Within DFT-r2SCAN, NdCu2In in Fm-3m, No. 225 is found to have a first-neighbor distance r(Cu–In) of 2.92 Å and a first-neighbor distance r(Nd–Cu) of 2.92 Å.
Ca2Pd3Bi in R-3m, No. 166 was studied in DFT-r2SCAN, where its first-neighbor distance r(Pd–Bi) equals 2.79 Å and its first-neighbor distance r(Ca–Pd) equals 3.29 Å.
Within r²SCAN+rVV10, C18H24F12N8NiP2 in P-1, No. 2 is found to have a first-neighbor distance r(C–H) of 1.08 Å, a first-neighbor distance r(C–N) of 1.35 Å, a first-neighbor distance r(P–F) of 1.60 Å and a first-neighbor distance r(Ni–C) of 1.88 Å.
LiVCl2F4 in I4/mmm, No. 139 was studied in r²SCAN+rVV10, where its first-neighbor distance r(V–F) equals 1.79 Å, its first-neighbor distance r(Li–F) equals 1.91 Å and its first-neighbor distance r(V–Cl) equals 2.23 Å.
MgAlB4 in P6/mmm, No. 191 was studied in DFT-r2SCAN, where its nearest-neighbour B–B distance equals 1.75 Å, its first-neighbor distance r(Al–B) equals 2.35 Å and its first-neighbor distance r(Mg–B) equals 2.50 Å.
Within r²SCAN+rVV10, C30H34Co2N4O8 in P-1, No. 2 is found to have a first-neighbor distance r(N–H) of 1.01 Å, a first-neighbor distance r(H–C) of 1.08 Å, a first-neighbor distance r(C–O) of 1.25 Å, a first-neighbor distance r(N–C) of 1.33 Å, a nearest-neighbour C–C distance of 1.38 Å and a first-neighbor distance r(Co–O) of 1.99 Å.
SrCa2HgF8 in Pmmm, No. 47 was studied in DFT-r2SCAN, where its first-neighbor distance r(Ca–F) equals 2.36 Å, its first-neighbor distance r(Hg–F) equals 2.40 Å and its first-neighbor distance r(Sr–F) equals 2.46 Å.
Ta5Mo4Ni in P4/mmm, No. 123 was studied in DFT-r2SCAN, where its first-neighbor distance r(Ta–Ni) equals 2.72 Å and its first-neighbor distance r(Ta–Mo) equals 2.74 Å.
Within DFT-r2SCAN, Mg3Ga5 in Cmcm is found to have a nearest-neighbour Ga–Ga distance of 2.53 Å and a first-neighbor distance r(Mg–Ga) of 2.71 Å.
Within r²SCAN+rVV10, CsLiTcBr6 in P312, No. 149 is found to have a first-neighbor distance r(Tc–Br) of 2.52 Å, a first-neighbor distance r(Li–Br) of 2.68 Å and a first-neighbor distance r(Cs–Br) of 3.56 Å.
Within DFT-r2SCAN, LiSbSeS in Cc, No. 9 is found to have a first-neighbor distance r(Sb–S) of 2.37 Å, a first-neighbor distance r(Li–S) of 2.64 Å and a first-neighbor distance r(Sb–Se) of 2.70 Å.
Within DFT-r2SCAN, RhIr2Al4 in R-3m is found to have a first-neighbor distance r(Ir–Al) of 2.50 Å and a first-neighbor distance r(Rh–Al) of 2.62 Å.